Simulation summary

monoclinic Ag2 S1 Sn1 Te3 Zn1 (Cm), -2% (001) biaxial strain
functional: DFT (PBEsol)
first-shell Zn bond distance (max.): 2.656 Å
strain perpendicular to the (001) plane: 2.667 %

ZnN<sub>6</sub> (P2<sub>1</sub>/c, #14), (100)-plane biaxial strain: +1.5%
functional: r2SCAN+D3(BJ)
first-shell Zn bond distance (max.): 2.034 Å